{"formula": "Pnma MoO3(100) on P-3m1 AgScSe2(10-14)", "xc": "r2SCAN+rVV10 with HSE06 band edges", "valence offset (film less substrate) [eV]": -2.86, "conduction offset (film less substrate) [eV]": -1.01}
{"formula": "Fd-3m CoAl2O4(100) on P4mm BaTiO3(100)", "xc": "r2SCAN+rVV10 with HSE06 band edges", "valence offset (film less substrate) [eV]": -0.54, "conduction offset (film less substrate) [eV]": 1.26}
{"formula": "MgRh2O4 (111) [Fd-3m]/ZnSiN2 (100) [Pna21] interface", "xc": "r2SCAN+rVV10 with HSE06 band edges", "valence offset (film less substrate) [eV]": 0.40, "conduction offset (film less substrate) [eV]": -1.36}
{"formula": "La2O3 (110) [Ia-3]/SrTiO3 (110) [Pm-3m] interface", "xc": "r2SCAN+rVV10 with HSE06 band edges", "valence offset (film less substrate) [eV]": -0.121, "conduction offset (film less substrate) [eV]": 1.45}
{"formula": "MgB7 (001) [Imma]/Ca2Pt3O8 (0001) [R-3m] interface", "xc": "r2SCAN+rVV10 with HSE06 band edges", "valence offset (film less substrate) [eV]": 0.47, "conduction offset (film less substrate) [eV]": -0.33}
{"formula": "CdSe (10-10) [P63mc]/GaS (0001) [P63/mmc] interface", "xc": "r2SCAN+rVV10 with HSE06 band edges", "valence offset (film less substrate) [eV]": 0.00, "conduction offset (film less substrate) [eV]": -0.82}
{"formula": "XeF4 (10-2) [P21/c]/SnO2 (100) [P42/mnm] interface", "xc": "r2SCAN+rVV10 with HSE06 band edges", "valence offset (film less substrate) [eV]": -0.434, "conduction offset (film less substrate) [eV]": 1.36}
{"formula": "C2/m BiSe2(100) on Pm-3m BaSnO3(100)", "xc": "r2SCAN+rVV10 with HSE06 band edges", "valence offset (film less substrate) [eV]": 2.06, "conduction offset (film less substrate) [eV]": 0.419}
{"formula": "P42/nmc ZrO2(001) on R-3m BaNiF6(10-10)", "xc": "r2SCAN+rVV10 with HSE06 band edges", "valence offset (film less substrate) [eV]": 2.14, "conduction offset (film less substrate) [eV]": 3.86}
{"formula": "SiS2 (010) [Ibam]/PbSe (100) [Fm-3m] interface", "xc": "r2SCAN+rVV10 with HSE06 band edges", "valence offset (film less substrate) [eV]": -2.45}
{"formula": "GaAs (100) [F-43m]/ZnSnP2 (100) [I-42d] interface, lattice match 2", "xc": "r2SCAN+rVV10 with HSE06 band edges", "remark": "not checked against measurements", "valence offset (film less substrate) [eV]": 0.32, "conduction offset (film less substrate) [eV]": -0.09, "experimental value": "the interface of GaAs with ZnSnP2: valence band offset = 0.13 eV (GaAs's edge is the higher, staggered gaps), conduction band offset = 0.03 eV (in size, staggered gaps)"}
{"formula": "ScF3 (110) [Pm-3m]/BaTiO3 (11-20) [R3m] interface", "xc": "r2SCAN+rVV10 with HSE06 band edges", "valence offset (film less substrate) [eV]": -3.20, "conduction offset (film less substrate) [eV]": 1.93}